Q: What does r²SCAN+rVV10 give for Pt2SbTe3 (No. 164)?
A: The N(EF) including spin-orbit coupling is 0.32 per eV per atom.

Task: estimate the r²SCAN+rVV10 with HSE06 band edges result for the N_Se defect in Bi2MgSe4 (No. 166) (Wyckoff 6c, x = 0, y = 0, z = 0.13, in the chemical potential limit that most favors the defect).
Answer: midgap formation energy 2.60 eV